Calculated properties

Calculations on SnCd₂S₂Se (P3m1) with r2SCAN yield a conventional cell volume (6 atoms) of 135.5 Å³. With r2SCAN+rVV10, we obtain for BiIn₂Mg (P4/mmm) a conventional cell volume of 104.8 Å³ and a number of atoms in the cell of 4. With r2SCAN, we obtain for Ta₂O₅ (Pmmn) a conventional cell volume (14 atoms) of 193.3 Å³. With PET-OMat-S (machine-learned potential), we obtain for PbCa₃Se₄ (Pmmm) a conventional cell volume of 220.6 Å³ and a number of atoms in the cell of 8.